First-principles data

Q: What does r2SCAN meta-GGA give for CaMg<sub>2</sub>GaN<sub>3</sub> (Cm, No. 8)?
A: The volume of the unit cell (14 atoms) is 188.9 Å³ and the volume per atom is 13.49 Å³.

Task: estimate the DFT (PBE) result for Co3Cu (I4/mmm).
Answer: unit-cell volume (8 atoms) 89.35 Å³